DFT results

We ran GGA-PBEsol on hexagonal InGaO₃ in P6₃/mmc and found that its lowest ω_opt(Γ) (< 0 if imaginary) is 82.83 cm-1, its average ε_∞ is 4.606 and its static refractive index n(0) averaged over directions is 2.146.